| Crystal | Symmetry | Method | Remark | ΔH_mix relative to Pb₄S₃Se (Pmmm) and Sn₄S₃Se (Pmmm) [meV per atom] |
|---|---|---|---|---|
| Sn₂Pb₂S₃Se | Pmmm | HSE06 | doubtful: it includes the strain energy of another functional's geometry | 3.665 |